## Ni4Se3S [Pmn2_1]
r²SCAN results
magnetic moment: 0.00 μB per atom

## Li2IBr [P3m1]
r2SCAN+rVV10 results
atomic volume: 28.2 Å3/atom

## amorphous Al0.4O0.6, F at an interstitial site
HSE06 results
remark: this method failed its lab check; a learned potential made the glass
std. dev. of the 0/-1 charge transition level (above VBM, over sites): 0.15 eV

## C10H2Cl4F3NO2 [P-1]
r2SCAN+rVV10 results
electric field gradient Vzz at N: -7.55 ×10²¹ V/m²
(Vxx − Vyy)/Vzz at the N site: 0.26
magnitude of e²qQ/h at the N site: 3.73 MHz
highest pure quadrupole resonance frequency of nitrogen: 3.04 MHz

## CoRh6Ga5 [Immm]
r2SCAN + SOC results
spin-only saturation magnetization μ₀M_s: 0.19 T

## In3ZrY12 [P4/mmm]
r²SCAN results
d ln μ/d ln V of the magnetic moment μ: 0.75
incompressibility K: 48.2 GPa

## S [Cmme]
HSE06+D3 results
electron effective mass: 0.32 m_e

## Fe2CrTi3(PO4)6 [P1]
r2SCAN+U results
remark: without LO-TO splitting
highest optical phonon frequency at Γ: 1223 cm-1

## MgMn2MoO6 [Pna21]
r2SCAN+U results
maximum atomic magnetic moment μ_max: 4.13 Bohr magnetons
magnetic polarization J: 0.00 T
energy change from FM to the most stable non-FM ordering: -13 meV per magnetic atom

## AlIr2Sc [Fm-3m]
r²SCAN results
remark: metallic, and in good metals electrons carry most of the heat
bulk/shear modulus ratio: 1.78
vl: 5.41 km/s
shear wave velocity: 3.07 km/s
vm: 3.41 km/s
Debye temperature: 413 K
minimum phonon thermal conductivity: 1.1 W m-1 K-1

## Mg4CuO5 [I4/mmm]
HSE06 results
optical dielectric constant: 3.52
refraction index: 1.88
n_max − n_min: 0.013
electronic zero-frequency reflectivity R(0): 0.093
optical polarizability: 10.1 Å³ per formula unit

## amorphous Si–N (42.9 at.% Si and 57.1 at.% N), Yb incorporated on the Si site, avg. over sites
HSE06 results
remark: this method missed its lab check in oxides; a learned potential made the glass
vertical charge transition level above the VBM, charge 0 to -1: 1.95 eV
0 → -1 charge transition level below the conduction band bottom, atoms fixed in the relaxed structure of charge state 0: 2.27 eV
vertical charge transition level above the VBM, charge -2 to -1: 3.04 eV
-2 → -1 charge transition level below the conduction band bottom, atoms fixed in the relaxed structure of charge state -2: 1.17 eV

## Y2PtAg3 [Pmm2]
r²SCAN results
unscreened Drude plasma energy: 4.66 eV
minimum unscreened plasma energy over polarizations: 3.76 eV
lowest bulk plasmon energy: 10.54 eV
LSPR quality factor −ε′/ε″ (λ = 633 nm): 0.77
total solar absorptance of an opaque surface: 35 %
fraction of daylight transmitted by a 10-nm-thick film: 41 %

## MgTi11O20 [Pm]
HSE06 results
calculated Eg: 1.25 eV

## Pd2Ni2Fe7Mn3 [P4mm]
r²SCAN results
mean density of states in a window of roughly ±0.4 eV centred on EF: 0.525 states/eV per atom
spin polarization around the Fermi energy: -10.71 %

## Ge23RuO48 [C2]
r2SCANh results
calculated Eg: 2.46 eV

## Pd2CaNa2O6 [C2/m]
r2SCAN shifted to the HSE06 gap results
index of refraction at 589 nm for light polarized perpendicular to the ab-plane: 2.25
real part of the refractive index for E ∥ b at 589 nm: 2.62
refractive index along the a axis at 589 nm: 2.62

## RbFeC2O6 [R-3]
r2SCAN+U results
Curie–Weiss temperature: -97 K

## rutile VO2 [P42/mnm], (110) surface, ending in O over V2O2
r²SCAN results
γ_surf: 0.33 J/m2

## In5RbS8 [C2/m], antisite S on the In sublattice, Wyck. 4i, x/a = 0.21, y/b = 0, z/c = 0.84
HSE06 results
ε(+/-) − Ev: 1.50 eV
Ec − ε(+/-): 0.83 eV

## InAg14Cu [Amm2]
r²SCAN results
average Bader volume of Cu: 14.3 Å^3
average Bader volume of Ag: 17.4 Å^3
average Bader volume of In: 17.8 Å^3

## Mo4CuGd2KO16 [C2/c]
r2SCAN shifted to the HSE06 gap results
real part of the refractive index for E ∥ b at 589 nm: 2.30
refractive index n at 14° from [100] (λ = 589 nm): 2.59
refractive index at 18° from [001] at a wavelength of 589 nm: 2.80

## Ca4Zn2N2BiSb [P4/mmm], P4/mmm atomic arrangement with 100% mixed pairs
PBEsol results
atomic volume: 19.9 Å3/atom

## AlRuVTi [F-43m]
r²SCAN results
heat of formation: -0.56 eV/atom

## InSnS2 [R-3m]
r2SCAN+rVV10 results
bandwidth of hyperbolic dispersion: 0.00 eV
chroma √(a*² + b*²): 13
L*: 73
a*: -7
colour coordinate b*: 11
lowest principal plasma energy: 4.90 eV

## C10H10Cl10Cu3N2 [P-1]
r2SCAN+rVV10 results
average Bader volume of N: 12.6 Å^3
average Bader volume of H: 4.9 Å^3
average Bader volume of Cu: 11.4 Å^3
average Bader volume of C: 9.8 Å^3
average Bader volume of Cl: 28.9 Å^3

## Ba3Au4Zn2In2 [P-3m1]
r²SCAN results
ratio of absorption cross-section to particle volume for a small sphere suspended in water at wavelengths of 400 to 700 nm: 26 μm²/μm³
ratio of absorption cross-section to particle volume for a small sphere suspended in water at wavelengths of 700 to 1350 nm: 7.1 μm²/μm³

## MnBaPF [P4/nmm]
r²SCAN results
electron effective mass: 3.20 m_e

## Mn2Tm2O7 [Fd-3m]
r2SCAN+U results
total mag. moment w/o 4f contribution: 6 μB per formula unit
magnetization excluding 4f moments: 0.59 T

## ScGeNbN4 [P4_1]
a learned potential, harmonic, on a structure that the potential relaxed and DFT didn't results
frequency of the softest zone-centre optic mode with a machine-learning interatomic potential (negative when imaginary): 105 cm-1
maximum phonon frequency at Γ from a machine-learned interatomic potential (no NAC): 836 cm-1
lowest vibrational wavenumber among modes that double the unit cell (machine-learned force field, negative when imaginary): 88 cm-1
largest imaginary phonon frequency from a machine-learning potential (given as negative, 0 if none): 0 cm-1
maximum phonon frequency (machine-learning potential): 837 cm-1
average phonon frequency from a machine-learning interatomic potential: 420 cm-1

## C12H34Cl2N2O2 [P-1]
r2SCAN+rVV10 results
me* (DOS): 1.0 m_e
effective density of states in the conduction band at room temperature: 2.5e+19 cm⁻³
energy distance from the lowest conduction band to the next: 0.17 eV
mh: 20 m_e
density of states effective mass of holes: 15 m_e
effective density of states in the valence band at room temperature: 1.4e+21 cm⁻³

## amorphous Co65Fe23B6Zr6
r²SCAN results
remark: a learned potential made the glass
isochoric specific heat capacity from harmonic phonons at 500 K: 0.420 kJ/(kg K)
isochoric specific heat capacity from harmonic phonons at 600 K: 0.424 kJ/(kg K)